MgV2O4 (space group Cm) by r2SCAN+U => magnetic moment per atom 0.00 μB per atom
orthorhombic Mo-Pd compound MoPd2 (space group Immm, no. 71) by DFT-r2SCAN => magnetic moment per atom 0.00 μB per atom
orthorhombic Li-Cu-Al compound Li5CuAl2 (space group Pbam, no. 55) by DFT-r2SCAN => magnetic moment per atom 0.00 μB per atom
Sr3IrO6 (space group Fddd) by r2SCAN+rVV10 => magnetic moment per atom 0.00 μB per atom
tetragonal YMn4C3 (yttrium manganese carbide) (space group P4/mmm, no. 123) by DFT-r2SCAN => magnetic moment per atom 0.96 μB per atom
Mg-Co-Al compound MgCo3Al2, (110) film, ~8 Å thick, outermost Al replaced by In by DFT-HSE06 => magnetic moment per atom 0.76 μB per atom
orthorhombic C6H15Cl3CuN2O (space group Pna21, no. 33), at 0.5 gigapascals by HSE06+D3(BJ) => magnetic moment per atom 0.04 μB per atom
orthorhombic Sc-Co-Zn compound Sc3Co2Zn9 (space group Immm, no. 71) by DFT-r2SCAN => magnetic moment per atom 0.00 μB per atom
monoclinic Ti5S8 (titanium sulfide) (space group C2/m, no. 12) by DFT-r2SCAN => magnetic moment per atom 0.00 μB per atom
rhombohedral NaSr3RhO6 (sodium strontium rhodium oxide) (space group R-3c, no. 167) by DFT-r2SCAN => magnetic moment per atom 0.18 μB per atom
tetragonal CeCrZrO6 (cerium chromium zirconium oxide) (space group P42nm, no. 102) by r2SCAN+U => magnetic moment per atom 0.22 μB per atom
cubic Mn-Al compound MnAl3 (space group Pm-3m, no. 221), at 12 gigapascals by DFT-PBEsol => magnetic moment per atom 0.44 μB per atom